Calculated properties

Calculations on Si-site Al complexed with Si-site Al (AlSi–AlSi) in low quartz (silicon(IV) oxide) with r²SCAN yield a (-/2-) double acceptor level above the valence band of 2.56 eV.
With GGA-PBEsol, we obtain for KYbBr3 (space group Pm-3m) an E_form of -2.08 eV atom⁻¹.
With r²SCAN+rVV10, we obtain for TiN (100) (Fm3̄m) with a Mo₃Al₂C (100) (P4₁32) overlayer a work of separation per unit area of 3.11 J/m^2, a shortest interatomic distance across the interface of 2.00 Å and a junction contact potential of 1.39 eV.
With r²SCAN, we obtain for a (101̄)-oriented Ni₂VSn surface (space group C2/m) (VSn termination above 2 Ni and, on the other side, 2 Ni termination above VSn) a γ_avg of 1.83 J/m^2 and an average tensile surface stress (τ11 + τ22)/2 of 1.9 N/m.